Nd(OH)2Cl (P21/m)
functional: r²SCAN
frequency of the highest polar LO mode: 3770 cm-1

Ba2Cu(AsO4)2 (C2/m)
functional: r²SCAN and HSE06
frequency of the highest polar LO mode: 910 cm-1

CdZn2Te3 (Cc)
functional: r²SCAN and r²SCAN+rVV10
frequency of the highest polar LO mode: 200 cm-1

Sr3B6O11F2 (P21)
functional: r²SCAN
frequency of the highest polar LO mode: 1446 cm-1

NaPO3NH3 (P63)
functional: r²SCAN
frequency of the highest polar LO mode: 3127 cm-1

Bi2ScCrO6 (P21/c)
functional: r²SCAN+U and HSE06
frequency of the highest polar LO mode: 640 cm-1

Mg2V3O8 (C2/m)
functional: r²SCAN+U and HSE06
frequency of the highest polar LO mode: 846 cm-1

Ba(PF6)2 (P1)
functional: r²SCAN and r²SCAN+rVV10
frequency of the highest polar LO mode: 961 cm-1